PET-MAD-S 1.6 (machine-learned potential) gives Cu7In6 (R-3m, rhombohedral) a unit cell volume (hexagonal axes) of 641.5 Å³, a number of formula units Z of 3 and a volume per atom of 16.45 Å³.
SevenNet-0 (machine-learned potential) predicts that ordered GaP0.25As0.5Sb0.25 (I-4, tetragonal) has a unit cell volume (16 atoms) of 386.8 Å³.
r2SCAN+rVV10 predicts that RuO(SeO3) (C2/m, monoclinic) has a conventional cell volume of 287.8 Å³, a number of atoms in the cell of 24 and a volume per atom of 11.99 Å³.
r²SCAN predicts that Ti2Os4AlSb (P4/mmm, tetragonal) has a unit cell volume of 118.1 Å³ and a number of atoms in the cell of 8.